Hf2Al3C4(0001) (space group P63/mmc)
functional: r²SCAN
E_ads(O) from r2SCAN: -1.861 eV